Simulation summary

At the HSE06 level, the (021) surface plane of CoO6Pt3 (Cmmm, no. 65) (terminated by 2 O, with O beneath, from the bulk band edges) shows a VBM depth below vacuum of 5.93 eV.
At the r2SCAN with HSE06 band edges level, an interstitial Li atom (Li_i) in CuH3Na2 (Cmce, no. 64) (equilibrated with the crystal's decomposition phases) (remark: further charges may be stable) shows a midgap formation energy of 1.25 eV.
According to r2SCAN, Ni5Zr (Cmmm, no. 65) (uniaxial strain ε = -0.8% along [010]) has a longest Zr–neighbour distance in the first coordination sphere of 2.626 Å and an average transverse strain of 0.322 %.
At the r2SCAN+rVV10 level, Ba2Pd2SbAs (P-6m2) shows an absorptive part of the interband relative permittivity at 3 eV of 5.2 and an absorptive part of the interband relative permittivity at 5 eV of 6.0.